Calculated properties

Within r2SCAN+rVV10, C12H8CuN4O2 [No. 2] is found to have an electron mass (at 9° from [011]) of 16 m_e.